Formula, Symmetry, Method, Result
GeTiO4, P312, r²SCAN, volume of the conventional unit cell (12 atoms) 252.9 Å³
YAg6Ga2, P4/mmm, r²SCAN, volume of the unit cell 167.0 Å³; number of atoms in the cell 9